Calculated properties

Compound	Symmetry	System	Theory	Result
Ga₄SnSb₂Se	No. 121	O replacing Sb, under the most favorable growth conditions for the defect	r²SCAN+rVV10 with HSE06 band edges	defect formation energy with EF halfway between the VBM and CBM 1.92 eV
NaCl-type RbH	-	mobile holes (h⁺)	r²SCAN+SOC	Seebeck coefficient (1e+18 cm⁻³ doping, 900 K) 796 μV/K; Seebeck coefficient (1e+19 cm⁻³ doping, 900 K) 598 μV/K; Seebeck coefficient (1e+20 cm⁻³ doping, 900 K) 401 μV/K; Seebeck coefficient (1e+21 cm⁻³ doping, 900 K) 212 μV/K